First-principles data

| formula | space group | case | theory | lowest optical phonon at the zone centre (negative if imaginary) [cm⁻¹] |
|---|---|---|---|---|
| hcp aluminum | No. 194 | - | HSE06 | 142.5 |
| MnAlF₅ | No. 71 | +2.4% biaxial strain in (100), no Poisson relaxation | r2SCAN | 85.24 |
| BaRh2GaAs | I4mm | +1% biaxial strain in the (100) plane | PBEsol | 91.57 |
| Ag₅Al | No. 123 | under 1.5 GPa | EAM (force field) | 54.96 |